{"compound": "C₁₃H₁₁Cl₂N₂Sb", "space_group": "P2₁/m, monoclinic", "method": "r2SCAN+rVV10 shifted to the HSE06 gap", "refractive index at 45° from [001] at a wavelength of 589 nm": 1.68, "refractive index at 589 nm in a direction 39° from the a axis": 2.13, "real part of the refractive index for E ∥ b at 589 nm": 2.34}